When SrVTeO6 (No. 149) is calculated with r2SCAN and HSE06, the electronic part of the relative permittivity (ε_el) is 3.66, the ionic dielectric constant ε_ion is 8.16, the refractive index n is 1.91, the birefringence δ is 0.293, the below-gap reflectance is 0.098 and the α_el is 13.9 Å³ per formula unit.

When Mg(10-11) on top of MgWO4(110) is calculated with r2SCAN+rVV10, the minimum atom–atom distance between film and substrate is 1.93 Å and the interfacial dipole shift is -1.15 eV.

When a Si-on-Be antisite in Cu2BeSiS4 (No. 121) is calculated with r2SCAN with HSE06 band edges (remark: further charges may be stable), the unpaired electron count at charge +2 is 0.00, the unpaired electron count at charge +1 is 1, the unpaired electron count at charge 0 is 0.00 and the unpaired electron count at charge -2 is 0.00.

When Sm3AuO6 (No. 2) is calculated with DFT-r2SCAN, the elastic modulus c11 is 228 GPa, the elastic modulus c12 is 108 GPa, the elastic modulus c13 is 120 GPa, the elastic modulus c22 is 312 GPa, the elastic modulus c23 is 84.1 GPa and the elastic modulus c33 is 172 GPa.

We ran DFT-r2SCAN on Ba2PtZn3Ga4 (No. 115) and found that its a-axis length is 4.531 Å and its lattice parameter c is 10.63 Å.

We ran DFT-r2SCAN on Ti2V2Al3 (No. 65) and found that its plasma frequency is 3.69 eV, its rms Fermi velocity ⟨v_F²⟩^(1/2) is 3.12 ×10⁵ m/s, its product of electrical resistivity ρ and carrier mean free path λ is 12.3 ×10⁻¹⁶ Ω m², its lowest Drude plasma frequency is 2.45 eV, its max. plasma freq. is 4.56 eV and its ρ_0λ along the best axis is 8.78 ×10⁻¹⁶ Ω m².

We ran r2SCAN+U on MgFe3Cr8O16 (No. 115) (T = 300 K) and found that its lattice thermal conductivity (k_L) is 19 W/m-K, its isotope-pure lattice thermal conductivity (LTC) is 19 W/m-K, its κ_ph with boundary scattering for 100 nm grains is 7.8 W/m-K, its thermal diffusivity of the lattice is 6.5 mm²/s, its volumetric heat capacity at constant volume is 2.87 MJ/(m³ K) and its anharmonic phonon line width in % of frequency (heat-capacity-weighted average) is 0.76.

When C15H10CsNO4 (No. 4) is calculated with r2SCAN+rVV10, the main component V_zz of the EFG tensor at Cs is 3.85 ×10²¹ V/m², the EFG asymmetry (Cs) is 0.37, the magnitude of e²qQ/h at the Cs site is 0.319 MHz, the highest-frequency Cs NQR line is 0.067 MHz, the main component V_zz of the EFG tensor at N is -6.69 ×10²¹ V/m² and the EFG asymmetry (N) is 0.05.

We ran DFT-r2SCAN on LiGeBO4 (No. 82) (T = 600 K) and found that its lattice thermal conductivity (k_L) is 9.2 W/m-K, its isotope-pure lattice thermal conductivity (LTC) is 9.4 W/m-K, its κ_ph with boundary scattering for 100 nm grains is 6.4 W/m-K, its thermal diffusivity of the lattice is 2.6 mm²/s, its volumetric heat capacity at constant volume is 3.55 MJ/(m³ K) and its anharmonic phonon line width in % of frequency (heat-capacity-weighted average) is 2.1.

When ordered Cs0.5Li0.5Cl (No. 15) is calculated with r2SCAN+rVV10, the electron DOS effective mass is 0.44 m₀, the 300 K effective density of conduction-band states N_C is 7.3e+18 per cm³, the gap to the next-higher conduction band is 0.63 eV, the hole effective mass is 5.6 m₀, the valence-band density-of-states effective mass is 9.3 m₀ and the 300 K effective density of valence-band states N_V is 7.2e+20 per cm³.

We ran DFT-r2SCAN on ordered LaRuSi0.75Ge0.25 (No. 107) and found that its formation energy is -0.82 eV atom⁻¹.

We ran r2SCAN+rVV10 on Y8CAs3Te4 (No. 166) and found that its absorptive part ε_2 of the interband dielectric function averaged from 800 to 2500 nm is 3.4.